DFT results

TASK run on VS2N3Br2 in P-1, no. 2, neutral missing nitrogen atom (Va_N) (site 1 of 3), cell size N_atoms = 32 finished: total spin magnetic moment of the cell = 1 μ_B, largest atomic spin magnetic moment = 1.173 μ_B
GGA-PBEsol run on AlCl3, Pb substituting for Al in a sheet, 1 in 8 finished: total spin magnetic moment of the cell = 1 μ_B, largest atomic spin magnetic moment = 0.194 μ_B
r²SCAN run on BaH4O2I2 in C2/c, no. 15, sulfur substituting for iodine (S_I), 1/8 substitution finished: total spin magnetic moment of the cell = 1 μ_B
r²SCAN run on Cd9SnSe8 in R3m, far pair (remark: doubtful) finished: total spin magnetic moment of the cell = 4 μ_B, pair association energy (negative favors association) = -0.191 eV
GGA-PBEsol run on Li2BaSiSSe3 in Cm, no. 8, arsenic substituting for sulfur (As_S), 1/8 substitution finished: total spin magnetic moment of the cell = 1 μ_B, largest atomic spin magnetic moment = 0.278 μ_B
r²SCAN run on La2MoO5 in I4/m, no. 87, niobium substituting for molybdenum (Nb_Mo), 1/4 substitution (remark: doubtful) finished: total spin magnetic moment of the cell = 1 μ_B
Hartree-Fock run on Cu2ZnSnSe4 in I-42m, Rh substituting for Cu, 25% Rh finished: total spin magnetic moment of the cell = 2 μ_B, largest atomic spin magnetic moment = 1.720 μ_B
r2SCAN+D3(BJ)-ATM run on MgZn3STe3 in Amm2, no. 38, neutral missing magnesium atom (V_Mg), cell size N_atoms = 32 (remark: doubtful: the moment doesn't fit the electron count, so bands are partly filled on this k-mesh) finished: total spin magnetic moment of the cell = 1.892 μ_B, largest atomic spin magnetic moment = 0.250 μ_B
DFT-LDA run on Sc2TiVO6 in R3, no. 146, neutral missing vanadium atom (Va_V), cell size N_atoms = 40 (remark: not the ground state) finished: total spin magnetic moment of the cell = 7 μ_B, largest atomic spin magnetic moment = 1.469 μ_B
rVV10+U run on Cd2SnO4 in Pbam, no. 55, vanadium substituting for tin, 1/4 substitution finished: total spin magnetic moment of the cell = 0.999 μ_B, largest atomic spin magnetic moment = 1.013 μ_B
GGA-PBEsol run on MgHg2Zn2Se5 in I-4m2, no. 119, copper substituting for zinc (Cu_Zn), 1/10 substitution (remark: doubtful: the moment doesn't fit the electron count, so bands are partly filled on this k-mesh) finished: total spin magnetic moment of the cell = 0.569 μ_B, largest atomic spin magnetic moment = 0.139 μ_B
r2SCAN+rVV10 run on Sn7Si9 in Cm, no. 8, neutral missing tin atom (V_Sn) (site 5 of 7), cell size N_atoms = 48 (remark: doubtful: the moment doesn't fit the electron count, so bands are partly filled on this k-mesh) finished: total spin magnetic moment of the cell = 0.668 μ_B, largest atomic spin magnetic moment = 0.113 μ_B
r²SCAN run on brownmillerite-type Ca2Al2O5, palladium substituting for calcium (Pd_Ca), 25% Pd doping finished: total spin magnetic moment of the cell = 2 μ_B, largest atomic spin magnetic moment = 1.294 μ_B
GGA-PBEsol run on Bi3InSe6 in Cm, no. 8, hafnium substituting for bismuth (Hf_Bi) (site 1 of 3), 1/9 substitution (remark: doubtful: the moment doesn't fit the electron count, so bands are partly filled on this k-mesh) finished: total spin magnetic moment of the cell = 0.856 μ_B, largest atomic spin magnetic moment = 0.189 μ_B
r2SCAN+D4 run on Cd2Hg5Te7 in I-4m2, neutral Hg vacancy (site 3 of 3), 28-atom cell (remark: doubtful) finished: total spin magnetic moment of the cell = 0.298 μ_B, largest atomic spin magnetic moment = 0.043 μ_B
rVV10 run on CrRh2Ni5 in Pbam, neutral Ni vacancy (site 3 of 3), 32-atom cell (remark: doubtful: the cells may be in different spin or electronic states, so their differences needn't come from the stated change) finished: total spin magnetic moment of the cell = 1.07 μ_B